formula & space group & system & functional & remark & result \\
\hline
yttrium oxytungstate & P4₂/mnm & Ca_Y, 1 out of 8 & MS-PBEl & doubtful: it includes the strain energy of another functional's geometry & substitution energy 3.67 eV \\
Ag6Au5Bi & Cmmm & - & r²SCAN & - & states at Fermi level with spin-orbit coupling 0.31 per eV per atom \\